hexagonal Mg6NiIn2 (P-62m, No. 189); r2SCAN (remark: metallic, and in good metals electrons carry most of the heat); bulk over shear modulus 2.00; longitudinal sound speed 4.60 km/s; transverse sound speed 2.52 km/s; mean sound speed 2.81 km/s; Debye temperature 305 K; minimum lattice thermal conductivity 0.71 W/(m K)
tetragonal Ag2AlBSe4 (I-4, No. 82); r2SCAN; bulk over shear modulus 3.79; longitudinal sound speed 4.11 km/s; transverse sound speed 1.82 km/s; mean sound speed 2.05 km/s; Debye temperature 218 K; minimum lattice thermal conductivity 0.55 W/(m K)
triclinic KNaFeSi4O10 (P-1, No. 2); r2SCAN+U; bulk over shear modulus 1.69; longitudinal sound speed 5.89 km/s; transverse sound speed 3.39 km/s; mean sound speed 3.76 km/s; Debye temperature 467 K; minimum lattice thermal conductivity 1.2 W/(m K)
cubic Co2ZrIn (Fm-3m, No. 225); r2SCAN (remark: metallic, and in good metals electrons carry most of the heat); bulk over shear modulus 1.55; longitudinal sound speed 5.41 km/s; transverse sound speed 3.19 km/s; mean sound speed 3.53 km/s; Debye temperature 420 K; minimum lattice thermal conductivity 1.0 W/(m K)